Calculated properties

HSE06 gives N on O's site in β-Ga2O3 in C2/m a defect magnetic moment μ in the q = +4 state of 1 Bohr magnetons, a defect magnetic moment μ in the q = +2 state of 1 Bohr magnetons, a defect magnetic moment μ in the q = +1 state of 0 Bohr magnetons, a defect magnetic moment μ in the q = 0 state of 1 Bohr magnetons and a defect magnetic moment μ in the q = -1 state of 0 Bohr magnetons.